Simulation summary

r2SCAN+rVV10 gives AgCeBaTe₂Se (Cmcm) a field gradient Vzz (Te) of 15.0 ×10²¹ V/m², a field gradient's asymmetry (Te) of 0.07, a field gradient Vzz (Se) of 10.7 ×10²¹ V/m² and a field gradient's asymmetry (Se) of 0.96.
GW (G0W0 from r2SCAN) predicts that ZrVF₆ (zirconium vanadium fluoride) (Fm3̄m) has a calculated least direct gap of 4.01 eV, a calculated band gap with spin-orbit coupling of 3.94 eV, a quasiparticle weight at valence top of 0.63 and a quasiparticle weight at conduction bottom of 0.71.